{"compound": "MnAuF3", "space_group": "No. 139", "method": "r2SCAN+U", "remark": "the magnetic order is undecided", "highest magnetic moment on any atom [Bohr magnetons]": 3.68, "volume magnetization μ0M [T]": 0.61, "magnitude of the spin polarisation P at the Fermi energy [%]": 63, "min(E_non-FM) − EFM [meV per magnetic atom]": 0.0}
{"compound": "HoY2N3", "space_group": "No. 164", "method": "r2SCAN meta-GGA", "formation enthalpy [eV/atom]": -1.99}
{"compound": "β-Al0.5In0.25Ga1.25O3/β-(AlxGa1−x)2O3 (x = 0.125), pseudomorphic on β-Ga2O3(001)", "method": "a dielectric-dependent hybrid with spin–orbit coupling", "conduction band offset ΔEc (positive if lower in β-Al0.5In0.25Ga1.25O3) [eV]": -0.003, "calculated band gap of β-Al0.5In0.25Ga1.25O3 [eV]": 5.159, "calculated band gap of β-Al0.25Ga1.75O3 [eV]": 5.231}
{"compound": "Ta6Cr3Fe3C2", "space_group": "Imm2", "method": "r2SCAN meta-GGA", "Fermi-level density of states g(EF) in the presence of SOC [per eV per atom]": 0.38, "spin-orbit-corrected cohesive energy E_coh [eV/atom]": 6.30}
{"compound": "ZnGa2Se4", "space_group": "P-42m", "system": "Mg on Ga's site", "method": "r2SCAN with HSE06 band edges", "remark": "further charges may be stable", "acceptor ionization energy (0/-) [eV]": 0.49, "E_CBM - E(0/-) [eV]": 1.68}
{"compound": "AuInSb2", "space_group": "No. 10", "method": "r2SCAN+rVV10", "volume-normalized absorption cross section of a small nanosphere in water (400–700 nm) [μm²/μm³]": 9.2, "volume-normalized absorption cross section of a small nanosphere in water (700–1350 nm) [μm²/μm³]": 2.2}
{"compound": "TiCu3Au4", "space_group": "No. 51", "method": "r2SCAN meta-GGA", "closest Cu–Au contact distance [Å]": 2.68, "closest Ti–Au contact distance [Å]": 2.74}
{"compound": "AgAlSiSe4", "space_group": "No. 82", "system": "N on the Se site (N_Se)", "method": "r2SCAN+rVV10 with HSE06 band edges", "remark": "further charges may be stable", "zero-phonon line for electron capture in charge state 0 [eV]": 2.52}
{"compound": "HfTiGe", "space_group": "No. 139", "method": "r2SCAN meta-GGA", "formation enthalpy [eV/atom]": -0.73}
{"compound": "La2ZrO5", "space_group": "No. 62", "system": "electrons in the conduction band", "method": "HSE06 with spin–orbit coupling", "900 K Seebeck coefficient when doped to 1e+18 carriers per cubic centimeter [μV/K]": -752, "900 K Seebeck coefficient when doped to 1e+19 carriers per cubic centimeter [μV/K]": -554, "900 K Seebeck coefficient when doped to 1e+20 carriers per cubic centimeter [μV/K]": -356, "900 K Seebeck coefficient when doped to 1e+21 carriers per cubic centimeter [μV/K]": -157}
{"compound": "Sr2PdZnN", "space_group": "No. 11", "method": "r2SCAN meta-GGA", "closest Zn–N contact distance [Å]": 1.91, "closest Pd–Zn contact distance [Å]": 2.46, "closest Sr–N contact distance [Å]": 2.51}
{"compound": "Zr2S3", "space_group": "P21/m", "method": "r2SCAN meta-GGA", "Fermi-level density of states [per eV per atom]": 0.19}